First-principles data

r2SCAN+rVV10 with HSE06 band edges gives Mo₀.₅W₀.₅Se₂/WSe₂ bilayer a conduction band lineup (top layer measured from the bottom layer) of -0.143 eV.
r2SCAN+rVV10 with HSE06 band edges gives PtSSe/GaSe bilayer a conduction band lineup (top layer measured from the bottom layer) of -0.510 eV.
r2SCAN+rVV10 with HSE06 band edges gives WSe₂/In2Se3-tet bilayer a conduction band lineup (top layer measured from the bottom layer) of 0.449 eV.
r2SCAN+rVV10 with HSE06 band edges predicts that PtSeS on Mo0.75W0.25S2 has a conduction band lineup (top layer measured from the bottom layer) of -0.511 eV.